First-principles data

With r2SCAN, we obtain for HgAu2F8 (P4/mcc) (at 300 K) a lattice thermal conductivity within one 100 nm grain (a) of 0.79 W/(m K), a lattice thermal conductivity within one 100 nm grain (b) of 0.79 W/(m K) and a lattice thermal conductivity within one 100 nm grain (c) of 1.1 W/(m K).
With HSE06, we obtain for a nitrogen-on-sulfur substitution (N$_{\mathrm{S}}$) in Sc$_2$Se$_2$S (C2/m, no. 12) (remark: further charges may be stable) a transition level above valence band (+1/-1) of 0.05 eV and a transition level below conduction band (+1/-1) of 1.48 eV.
Calculations on Ti$_4$NiBi$_2$ (I4/mcm, no. 140) with r2SCAN yield a shear modulus of 53 GPa.
Calculations on Ba2TeCl2 (P-3m1) with PET-OMat-S (machine-learned potential) yield a volume of 38.2 Å³/atom.
Calculations on Zr3In2Ga (P4/mmm) (-2.25% uniaxial strain along [100]) with GAM yield a computed band gap of 0.00 eV.
Calculations on a bromine-on-selenium substitution (Br$_{\mathrm{Se}}$) in CsAsSe$_2$ (Pbca, no. 61) (Wyckoff 8c, x = 0.14, y = 0.03, z = 0.42) with HSE06 yield a transition level above valence band (+1/0) of 0.91 eV, a transition level below conduction band (+1/0) of 1.09 eV, a transition level above valence band (0/-1) of 1.31 eV and a transition level below conduction band (0/-1) of 0.69 eV.
With r2SCAN+rVV10, we obtain for Tl3SbS4 (P-1) a spontaneous polarisation of 0.0 μC/cm².
With HSE06, we obtain for ilmenite-type ZnSiO$_3$ a computed band gap of 5.94 eV.
With r2SCAN+rVV10, we obtain for the Ho$_2$O$_2$Se(0001)/KBr(100) interface a work of separation of 0.340 J/m², a shortest distance across of 2.87 Å and an interface dipole of 0.732 eV.
Calculations on TiMoB$_2$ (Pmc2$_1$, no. 26) with r2SCAN yield a nearest neighbours (B–B) of 1.83 Å, a nearest neighbours (Mo–B) of 2.32 Å and a nearest neighbours (Ti–B) of 2.32 Å.
With r2SCAN with HSE06 band edges, we obtain for a tungsten-on-tantalum substitution (W$_{\mathrm{Ta}}$) in Ta$_2$Pd$_3$Se$_8$ (Pbam, no. 55) a zero phonon line (hole capture at charge 0) of 0.99 eV, a relaxation energy (hole capture at charge 0) of 0.04 eV, an emission peak if radiative (hole capture at charge 0) of 0.94 eV and an emission width at 300 K (hole capture at charge 0) of 0.11 eV.
Calculations on CuMnGaTe4 (P4122) with r2SCAN+rVV10 yield an electrons per atom (filled shells, Cu 3d) of 9.8, a band centre from the Fermi level (filled shells, Cu 3d) of -2.70 eV, an electrons per atom (filled shells, Mn 3d) of 5.5, a band centre from the Fermi level (filled shells, Mn 3d) of -3.47 eV, an electrons per atom (filled shells, Ga 4s) of 1.2 and a band centre from the Fermi level (filled shells, Ga 4s) of -6.90 eV.
With r2SCAN+rVV10, we obtain for BaSrZn$_2$Bi$_4$ (I4mm, no. 107) a density of 8.13 g/cm³.
Calculations on RbOsH$_2$Cl$_8$ (P-1, no. 2) with HSE06 yield a computed band gap of 2.32 eV.
Calculations on Ba3In2TeO9 (Immm) with r2SCAN yield a bulk modulus of 134 GPa.
With r2SCAN, we obtain for TaCo3Ga2 (P-3m1) a volume of 12.5 Å³/atom.
Calculations on Cs$_2$OsS$_4$ (P2$_1$/m, no. 11) with r2SCAN+rVV10 shifted to the HSE06 gap yield a refractive index at long wavelengths of 2.40, an electronic permittivity of 5.76, a refractive index at 589 nm of 2.63, a birefringence at long wavelengths of 0.188, a birefringence at 589 nm of 0.551 and an onset of direct absorption at 1 per μm of 1.46 eV.
Calculations on NbV$_2$Ge$_6$ (C222, no. 21) with SOGGA yield a density of states within about 0.2 eV of the Fermi level of 0.559 states/eV per atom.
With r2SCAN+U, we obtain for K$_2$RaU$_2$O$_7$ (I4/mmm, no. 139) a largest spin moment within a sphere of 0.85 μB.
Calculations on MgZnC (P4$_2$/mmc, no. 131) with LDA (remark: doubtful: it includes the strain energy of another functional's geometry) yield an energy relative to the F-43m order of 85.36 meV/atom.
Calculations on a (100)-oriented SrV$_3$O$_7$ surface (Pnma, no. 62) (outermost layer 2 O, subsurface O) with r2SCAN+U yield a moment within spheres of topmost atoms (V) of 0.69 μB.
Calculations on the 151Eu Mössbauer spectrum of K2EuP4O12 (I-4) with r2SCAN yield an isomer shift against EuF3 (Eu) of -14.7 mm/s, a quadrupole coupling (Eu) of 0.75 mm/s, a field gradient Vzz (Eu) of 0.60 ×10²¹ V/m² and a field gradient's asymmetry (Eu) of 0.00.
Calculations on CrFeNi2 (I-4m2) with r2SCAN yield an absorption of a small sphere in water (400 to 700 nm) of 9.3 μm²/μm³ and an absorption of a small sphere in water (700 to 1350 nm) of 2.9 μm²/μm³.
Calculations on BaIrGeO$_6$ (P312, no. 149) (+1% equibiaxial strain in (0001)) with r2SCAN yield a net moment of 0.33 μB/atom.